Calculated properties

Crystal & Case & Functional & Remark & Segregation energy (from the interior of Si0.75Ge0.25) [eV] \\
\hline
substitutional Al impurity (Ge or Si site) at the SiO₂/Si₀.₇₅Ge₀.₂₅(001) interface & at a coverage of 0.83 × 10¹⁴ atoms cm⁻² & DFT (r2SCAN) & an idealized interface; this method failed its lab check & -0.81 \\